Simulation summary

- open-framework Si (Si24) in Cmcm: spline MEAM (force field) unit cell volume (24 atoms) 504.3 Å³
- Cd1 Se2 Zn1 in P3m1, trigonal: LDA cell volume 98.26 Å³, number of formula units Z 1, volume per atom 24.57 Å³
- Hg2STe in P3m1: PET-OMat-S+D3(BJ) (machine-learned potential) unit cell volume (4 atoms) 122.0 Å³, volume per atom 30.51 Å³
- C1 Nb1 Ti1 in P3m1, trigonal: revPBE unit cell volume 41.23 Å³, number of atoms in the cell 3, volume per atom 13.74 Å³
- gallium monosulfide (GaS) in R3̄m, rhombohedral: SevenNet-l3i5+D3(BJ) (machine-learned potential) unit cell volume (hexagonal axes) 257.9 Å³, number of formula units Z 6, volume per atom 21.49 Å³
- C2 Hf1 N2 Ti3 in P4/mmm, tetragonal: GFN1-xTB (tight binding) unit cell volume 80.33 Å³, number of formula units Z 1
- lithium persulfide (LiS) in P6₃/mmc, hexagonal: MS1 cell volume (8 atoms) 130.8 Å³
- C₁₆H₁₂Se₂ in P2₁/c, monoclinic: rVV10 cell volume 1315 Å³, number of atoms in the cell 120
- Co1 Ni1 Si1 in F4̄3m, cubic: PET-OMat-S (machine-learned potential) unit cell volume 153.9 Å³, number of formula units Z 4
- InSbO3 in Pnma: r2SCAN+rVV10 volume of the conventional unit cell (80 atoms) 1142 Å³, volume per atom 14.28 Å³
- Ir1 Mo2 Ni1 in P4/mmm, tetragonal: PBEsol unit-cell volume 54.73 Å³, number of atoms in the cell 4, volume per atom 13.68 Å³
- Al1 In5 N6 in P6̄m2, hexagonal: LDA unit cell volume 180.0 Å³, number of formula units Z 1, volume per atom 15.00 Å³